B21O24N5 (P312, #149) by DFT-HSE06 -> total moment μ_tot 0.00 μB per formula unit
VNiLiO4 (Imma, #74) by r2SCAN+U -> total moment μ_tot 0.00 μB per formula unit
Bi2TlO4Br (Amm2, #38) by r2SCANh -> total moment μ_tot 0.00 μB per formula unit
Ga2Bi7O11 (Aem2, #39) by DFT-r2SCAN -> total moment μ_tot 0.00 μB per formula unit
SrCaLaI7 (C2/m) by r2SCAN+rVV10 -> total moment μ_tot 0.00 μB per formula unit
NiPt2Rh3 (P3m1, #156) by DFT-PBEsol (remark: not the ground state) -> total moment μ_tot 1.76 μB per formula unit
Ga4Cr2Lu (I4/mmm, #139) by DFT-PBEsol (remark: the magnetic order is undecided) -> total moment μ_tot 0.36 μB per formula unit
Nb2Fe5GeB2 (P4/mbm) by DFT-r2SCAN -> total moment μ_tot 0.61 μB per formula unit